Computed values

When Sb₂SnTe₃ [P3̄m1] is calculated with r2SCAN+rVV10, the bulk modulus B_0 is 35 GPa.

When HgSe₄SiTl₂ [I4̄2m] is calculated with r2SCAN+rVV10, the bulk modulus B_0 is 33 GPa.

When Ga₂La₆NO [Fm3̄m] is calculated with r2SCAN+rVV10, the bulk modulus B_0 is 74 GPa.

When AuCu3-type MgPd₃ is calculated with DFT-r2SCAN, the bulk modulus B_0 is 144 GPa.

When VCrMnRu [F-43m] is calculated with DFT-r2SCAN, the bulk modulus B_0 is 164 GPa.

When Sc3RhAu2 [P4/mmm] is calculated with DFT-r2SCAN, the bulk modulus B_0 is 126 GPa.

When MoPdTi₂ [P4/mmm] is calculated with DFT-HSE06, the bulk modulus B_0 is 176 GPa.

When CaPd₃Si₂ [Imma] is calculated with DFT-r2SCAN, the bulk modulus B_0 is 130 GPa.

When GaPd₂Sc₂ [C2/c] is calculated with DFT-r2SCAN, the bulk modulus B_0 is 114 GPa.

When La₅P₄S [Immm] is calculated with r2SCAN+rVV10, the bulk modulus B_0 is 80 GPa.

When Ge₂Se₃Sr [P3̄m1] is calculated with DFT (LDA), the bulk modulus B_0 is 62 GPa.

We ran DFT-r2SCAN on Cd₃(BO₃)₂ (cadmium orthoborate) [Pnnm] and found that its bulk modulus B_0 is 128 GPa.

When CaNbO₆Ta [P3̄1c] is calculated with DFT-r2SCAN, the bulk modulus B_0 is 114 GPa.

We ran DFT-r2SCAN on AcCaGe₃ [Cmcm] and found that its bulk modulus B_0 is 59 GPa.

When CLa₂RuZn [P4/mmm] is calculated with DFT-r2SCAN, the bulk modulus B_0 is 94 GPa.

We ran r2SCAN+U on Ba₄Bi₃FeO₁₂ [Im3̄m] and found that its bulk modulus B_0 is 129 GPa.

We ran r2SCAN+rVV10 on SSe₂ [C2] and found that its bulk modulus B_0 is 19 GPa.

When FrKNaSb [P-3m1] (on the lattice of FrRbNaSb) is calculated with PET-MAD-S 1.6+D3(BJ) (machine-learned potential), the bulk modulus B_0 is 10 GPa.

When Hf12Al4C9 [P-31m] is calculated with DFT-r2SCAN, the bulk modulus B_0 is 171 GPa.

When In₂SSc₂ [R3̄m] is calculated with DFT-r2SCAN, the bulk modulus B_0 is 68 GPa.

We ran DFT-r2SCAN on CuGe3P4 [Pmn21] and found that its bulk modulus B_0 is 83 GPa.

When Hg2CdS3 [Cmc21] is calculated with r2SCAN+rVV10, the bulk modulus B_0 is 62 GPa.

We ran r2SCAN+rVV10 on Cl₆InK₃ [P2₁/c] and found that its bulk modulus B_0 is 22 GPa.

When AlLiSi [F4̄3m] is calculated with DFT-r2SCAN, the bulk modulus B_0 is 64 GPa.

When C10H8N4O2 [P-1] is calculated with r2SCAN+rVV10, the bulk modulus B_0 is 13 GPa.

We ran r2SCAN+U on Li₄Nb₂Ni₃O₁₆Pb₃ [C2/m] and found that its bulk modulus B_0 is 121 GPa.

We ran PET-OMAD-S (machine-learned potential) on GaIn₃O₈Zn₂ [R3̄m] and found that its bulk modulus B_0 is 153 GPa.

When Be₃LaRh₂ [P6/mmm] is calculated with DFT (LDA), the bulk modulus B_0 is 141 GPa.

When AsNiZn [F4̄3m] is calculated with r2SCAN+rVV10, the bulk modulus B_0 is 120 GPa.

We ran DFT-r2SCAN on Ba₃FeO₇Sb [Cmcm] and found that its bulk modulus B_0 is 117 GPa.

When Al₅CaCuPt [Imm2] is calculated with DFT-r2SCAN, the bulk modulus B_0 is 93 GPa.

When In₅Ir [Pmma] is calculated with DFT-r2SCAN, the bulk modulus B_0 is 72 GPa.